{"formula": "Al1 La1 Ru1", "sg": "P4/nmm", "xc": "r²SCAN", "volume of the conventional unit cell [Å³]": 128.2, "number of formula units Z": 2}
{"formula": "Ga2 In1 Sb3", "sg": "P3m1", "xc": "PET-MAD-S 1.6 (machine-learned potential)", "unit cell volume (6 atoms) [Å³]": 185.7, "volume per atom [Å³]": 30.95}